* monoclinic BaLa4Te5 (space group C2/m): r²SCAN+rVV10 unscreened Drude ħω_p 3.45 eV, minimum unscreened plasma energy over polarizations 2.80 eV, lowest plasmon energy ħω_pl 11.53 eV, total solar absorptance of an opaque surface 58 %, visible light transmission (VLT) through a 10 nm film 77 %, width of the photon-energy range with hyperbolic dispersion 0.00 eV
* orthorhombic Hf4NiN2 (space group Cmcm): r2SCAN meta-GGA unscreened Drude ħω_p 3.39 eV, minimum unscreened plasma energy over polarizations 2.29 eV, lowest plasmon energy ħω_pl 18.70 eV, total solar absorptance of an opaque surface 49 %, visible light transmission (VLT) through a 10 nm film 34 %, width of the photon-energy range with hyperbolic dispersion 0.00 eV
* tetragonal BaCaIr2N2 (space group P-4m2): r2SCAN meta-GGA unscreened Drude ħω_p 5.36 eV, minimum unscreened plasma energy over polarizations 1.28 eV, lowest plasmon energy ħω_pl 11.82 eV, −ε_1/ε_2 at 633 nm 0.39, total solar absorptance of an opaque surface 42 %
* monoclinic Y4AlSeS2 (space group P2/m): r2SCAN meta-GGA unscreened Drude ħω_p 3.43 eV, minimum unscreened plasma energy over polarizations 3.01 eV, lowest plasmon energy ħω_pl 12.49 eV, −ε_1/ε_2 at 633 nm 0.10, total solar absorptance of an opaque surface 52 %, visible light transmission (VLT) through a 10 nm film 44 %